First-principles data

Lu5Si9N17 (P-42m); r2SCAN; magnetic moment per atom 0.0 μB per atom
Y2Co5GaB2 (#127); r2SCAN; magnetic moment per atom 0.0 μB per atom
ZrRhCu2 (#139); r²SCAN+rVV10; magnetic moment per atom 0.0 μB per atom
Ti2FeCoSb2 (P-4m2); r2SCAN; magnetic moment per atom 0.0 μB per atom
CaMgAl4 (F-43m); r2SCAN; magnetic moment per atom 0.0 μB per atom
MnHgS2 (Pmc21); LDA (remark: not the ground state); magnetic moment per atom 1.2 μB per atom
LaScNi4 (#191); r2SCAN; magnetic moment per atom 0.2 μB per atom
RbTlO2 (#122); r2SCAN; magnetic moment per atom 0.0 μB per atom